First-principles data

crystal; space group; case; method; remark; result
PbCuScSeS2; Cmcm; -; DFT-r2SCAN; -; "electron effective mass along a 0.46 mₑ; me* along b 0.70 mₑ; electron mass parallel to the c-axis 0.81 mₑ"
C₄H₅LiO₆; P2₁; positive charge carriers (holes); r2SCAN with spin–orbit coupling; The holes are so heavy that they may hop rather than move in bands, which the calculation assumes; "max. power factor/τ (T = 300 K) 14 ×10¹⁰ W/(m K² s); max. power factor/τ (T = 600 K) 13 ×10¹⁰ W/(m K² s); max. power factor/τ (T = 900 K) 11 ×10¹⁰ W/(m K² s)"